Task: estimate the PBEsol result for orthorhombic Cd2HfO4 (#65) (remark: doubtful).
Answer: hole mass (harmonic mean over directions) 1.710 m_e

Task: estimate the GFN1-xTB (tight binding) result for orthorhombic SnSi5C6 (#25).
Answer: hole mass (harmonic mean over directions) 0.790 m_e, shear modulus (Hill average) 123.6 GPa, Young's modulus (Hill average) 306.5 GPa, Poisson's ratio (Hill average) 0.240 and Vickers hardness (empirical estimate) 18.66 GPa

Q: What does r2SCAN give for hexagonal Al2LiAgO4 (#187) (remark: doubtful)?
A: The hole mass (harmonic mean over directions) is 2.375 m_e.

Q: What does LDA give for orthorhombic ordered Hg0.5Zn0.5S (#26)?
A: The hole mass (harmonic mean over directions) is 0.185 m_e.

Task: estimate the rVV10 result for monoclinic C2H12N12O4 (#15) (4 GPa) (remark: doubtful).
Answer: hole mass (harmonic mean over directions) 8.607 m_e

Task: estimate the PBEsol result for trigonal SrHfP2O8 (#164).
Answer: hole mass (harmonic mean over directions) 2.082 m_e, shear modulus (Hill average) 44.50 GPa, Young's modulus (Hill average) 111.8 GPa, elastic constant C11 179.6 GPa and elastic constant C12 84.36 GPa

Task: estimate the vdW-DF result for rhombohedral Na2LaTlI6 (#146).
Answer: hole mass (harmonic mean over directions) 1.858 m_e

Q: What does r2SCAN give for orthorhombic SrSn3Ti4O12 (#38) (uniaxially strained by -0.5% along [010]) (remark: doubtful)?
A: The hole mass (harmonic mean over directions) is 0.882 m_e.

Q: What does TASK give for trigonal Cu2TiF6 (#162) (remark: doubtful)?
A: The hole mass (harmonic mean over directions) is 7.611 m_e.

Q: What does HISS+SOC give for triclinic CaAl2SeTe3 (#1)?
A: The hole mass (harmonic mean over directions) is 0.907 m_e.

Task: estimate the PBEsol result for LuTaN2O (P4mm) (at 10 GPa).
Answer: hole mass (harmonic mean over directions) 0.404 m_e, shear modulus (Hill average) 51.46 GPa, Young's modulus (Hill average) 141.7 GPa, elastic constant C11 325.8 GPa and elastic constant C12 145.4 GPa

Q: What does MVS give for tetragonal ordered Sn0.25Ge0.75Te2 (#81)?
A: The hole mass (harmonic mean over directions) is 0.336 m_e.

Q: What does HSE06 give for monoclinic Mg4S2SeTe (#12) (remark: doubtful)?
A: The hole mass (harmonic mean over directions) is 0.353 m_e.

Q: What does HSE06 give for orthorhombic K2TaNbO6 (#44) (remark: doubtful)?
A: The hole mass (harmonic mean over directions) is 1.421 m_e.

Task: estimate the r²SCAN-L result for tetragonal CsKPdBr4 (#119).
Answer: hole mass (harmonic mean over directions) 3.534 m_e

Q: What does rSCAN give for rhombohedral CuSbSeTe (#166)?
A: The hole mass (harmonic mean over directions) is 0.435 m_e.